Computed values

Q: What does TM give for a (110) slab of ordered InAs0.4Sb0.6 (#12) (film 7.8 angstroms in thickness) (remark: doubtful: it includes the strain energy of another functional's geometry)?
A: The surface energy γ is 0.44 J m-2.

Task: estimate the r²SCAN+rVV10 result for NiCoMnMo4B7N7SeS7Cl6 (P-3) (remark: the magnetic order is undecided).
Answer: largest atom-resolved magnetic moment 4.48 μ_B, magnetization 0.00 T and energy by which FM order is favored over the best competing order -3 meV per magnetic atom